First-principles data

| Crystal | Symmetry | Case | Method | Result |
|---|---|---|---|---|
| wurtz-stannite Ag2HgGeS4 | Pmn21 | - | MACE-MPA-0 (machine-learned potential) | volume 24 Å³/atom |
| HgZnSe2 | #33 | chromium substitutional on zinc (CrZn), optimal growth conditions for forming the defect | r2SCAN+rVV10 with HSE06 band edges | energy of formation for net charge +2 with the electron chemical potential at the VBM 0.23 eV; energy of formation for net charge +1 with the electron chemical potential at the VBM 0.45 eV; energy of formation for net charge 0 with the electron chemical potential at the VBM 1.25 eV; energy of formation for net charge -1 with the electron chemical potential at the VBM 2.82 eV |
| SrRu4Bi12 | #204 | - | r2SCAN+rVV10 | R(450 nm) 56 %; R(550 nm) 60 %; R(633 nm) 59 %; R(650 nm) 59 % |
| Ba2Nb2O7 | #36 | - | DFT (r2SCAN) | electron occupation of the 5p subshell per barium atom 5.9; DOS-weighted average of E − E_VBM over occupied Ba 5p states -10.11 eV; electron occupation of the 4d subshell per niobium atom 2.6; DOS-weighted average of E − E_VBM over occupied Nb 4d states -3.33 eV; electron occupation of the 2p subshell per oxygen atom 5.0; DOS-weighted average of E − E_VBM over occupied O 2p states -2.00 eV |
| Na2SrSe2 | #164 | -2% equibiaxial strain in (11-20) | DFT (r2SCAN) | conduction-band effective mass 0.25 m_0 |
| Ce6TaO12 | #148 | - | r2SCAN+U | calculated energy gap 0.0 eV |
| TiRh4Zn2Mg | #123 | - | hybrid DFT (HSE06) | density of states N(E) averaged over approximately EF ± 0.2 eV 0.285 states/eV per atom |
| Rb2BiScTe4 | #10 | - | r2SCAN+rVV10 shifted to the HSE06 gap | refractive index (589 nm, nearly ⊥ ab plane) 3.04; index of refraction for b-polarized light (589 nm) 4.18; n(589 nm) at 3° from the a axis 4.29 |
| InGaP2(100) [P-4m2] [zincblende (110)] grown on RbH(100) [Fm-3m] | - | - | r2SCAN+rVV10 | ideal work of separation 0.65 J m⁻²; shortest film–substrate distance 1.85 angstrom; dipole-induced potential shift at the interface 2.88 eV |
| SrAg2PbCl6 | R-3 | - | r2SCAN+rVV10 shifted to the HSE06 gap | zero-frequency electronic refractive index 1.87; ε∞ 3.48; refractive index n (λ = 589 nm) 1.91; long-wavelength birefringence 0.026; birefringence at a wavelength of 589 nm 0.029; Vd 27 |
| wurtz-stannite Li2CdGeS4 | - | for T = 600 K | DFT (r2SCAN) | lattice thermal conductivity κL 2.2 W/m·K; lattice thermal conductivity without isotope scattering 2.2 W/m·K; polycrystalline lattice thermal conductivity (100 nm grain size) 1.5 W/m·K; thermal diffusivity α (lattice only) 1.2 mm²/s; volumetric heat capacity at constant volume 1.87 MJ/(m³ K); heat-capacity-weighted relative anharmonic linewidth (% of phonon frequency) 3.9 |
| Rh(111) [Fm-3m] grown on NbRh3(111) [Pm-3m] | - | - | r2SCAN+rVV10 | ideal work of separation 5.40 J m⁻²; shortest film–substrate distance 2.68 angstrom; work function of the film minus that of the substrate 0.113 eV |